DFT results

barium tetragermanate-type BaSi4O9 (space group P321)
functional: r²SCAN
rms displacement at 298 K (Ba, c): 0.103 Å
rms displacement at 298 K (Ba, perpendicular to c): 0.081 Å
rms displacement at 298 K (Si, c): 0.058 Å
rms displacement at 298 K (Si, perpendicular to c): 0.059 Å
rms displacement at 298 K (O, c): 0.076 Å
rms displacement at 298 K (O, perpendicular to c): 0.074 Å

aluminate sodalite Cd4Al6O12Te
functional: r²SCAN
shear modulus: 34 GPa
Young's modulus: 92 GPa